crystal	symmetry	functional	electronic specific heat coefficient Cel/T [mJ/(mol K²)]
PdPt	I4₁/amd	PBEsol+DMFT	10.430